Simulation summary

Calculations on the S 2p3/2 core level of AgAlS2 (space group P3m1) with HSE yield an EB referred to the valence-band maximum (VBM) of 160.22 eV.
With r²SCAN, we obtain for Te 3d core-level photoemission in AsInTeZn (space group No. 160) (reference: NiTe2, in space group 164) an EB referred to the valence-band maximum (VBM) of 572.39 eV, a core-level ΔEb of -0.23 eV, an initial-state term of the binding energy shift ΔEB of -1.12 eV and a final-state contribution to the CLS of 0.89 eV.
With r²SCAN, we obtain for N 1s core-level photoemission in orthorhombic trizirconium tetranitride (reference: TiN, in space group 225) an EB referred to the valence-band maximum (VBM) of 395.00 eV, a core-level ΔEb of -2.17 eV, an initial-state term of the binding energy shift ΔEB of -2.52 eV and a final-state contribution to the CLS of 0.35 eV.
Calculations on Te 3d5/2 core-level photoemission in ordered Cd₀.₈₇₅Zn₀.₁₂₅Te (space group No. 216) with HSE yield an EB referred to the valence-band maximum (VBM) of 568.86 eV.
Calculations on the P 2p3/2 core level of BaMn2(P2O7)2 (space group P-1) with HSE yield an EB referred to the valence-band maximum (VBM) of 130.69 eV.
Calculations on Si 2p core-level photoemission in Ag₂O₄SiZn (space group No. 7) (reference: silicon, in space group 227) with r²SCAN yield an EB referred to the valence-band maximum (VBM) of 99.76 eV, a core-level ΔEb of 0.97 eV, an initial-state term of the binding energy shift ΔEB of -0.83 eV and a final-state contribution to the CLS of 1.80 eV.
Calculations on the P 2p core level of Mg2PN3 (space group Cmc21) (reference: CoP, in space group 62) with r²SCAN yield an EB referred to the valence-band maximum (VBM) of 131.24 eV, a core-level ΔEb of 1.74 eV, an initial-state term of the binding energy shift ΔEB of -0.26 eV and a final-state contribution to the CLS of 1.99 eV.
Calculations on the Mo 3d5/2 core level of Mo2SeS3 (space group P3m1) with HSE yield an EB referred to the valence-band maximum (VBM) of 227.62 eV.
Calculations on Ti 2p3/2 core-level photoemission in La₂O₅Ti (space group No. 62) with HSE yield an EB referred to the valence-band maximum (VBM) of 454.86 eV.
Calculations on O 1s core-level photoemission in barium yttrium oxide (space group No. 62) (reference: IrO2, in space group 136) with r²SCAN yield an EB referred to the valence-band maximum (VBM) of 527.37 eV, a core-level ΔEb of -2.63 eV, an initial-state term of the binding energy shift ΔEB of -4.14 eV and a final-state contribution to the CLS of 1.51 eV.
With r²SCAN, we obtain for Pd 3d core-level photoemission in Ca₄O₆Pd (space group No. 167) (reference: palladium, in space group 225) an EB referred to the valence-band maximum (VBM) of 338.25 eV, a core-level ΔEb of 3.17 eV, an initial-state term of the binding energy shift ΔEB of 1.57 eV and a final-state contribution to the CLS of 1.60 eV.
With HSE, we obtain for Al 2p3/2 core-level photoemission in ordered In₀.₈₇₅Al₀.₁₂₅Sb (space group No. 216) an EB referred to the valence-band maximum (VBM) of 73.31 eV.